Formula, Symmetry, Method, Result
RbCaBr2I, #51, DFT (PBE), conventional cell volume (Z = 2) 409.7 Å³; volume per atom 40.97 Å³
RbLi2ScP2, #164, AM05, conventional cell volume 123.4 Å³; number of atoms in the cell 6
HfTiTa2Nb2C6, #156, PET-OMat-S (machine-learned potential), conventional cell volume 136.0 Å³; number of formula units Z 1
CuAlOSe, #129, rev-vdW-DF2, conventional cell volume 110.1 Å³; number of formula units Z 2